According to r²SCAN+D3(BJ)-ATM+SOC, rhombohedral AlPdSr2 [#160] has a density of states within about 0.2 eV of the Fermi energy of 0.794 states/eV per atom and a Fermi-surface average of vF of 4.202 10⁵ m/s.

According to r²SCAN, the (102) face of tetragonal RhLaAsO [#129] has a ΔE_ads of undissociated H2 at the r²SCAN level of -0.11 eV.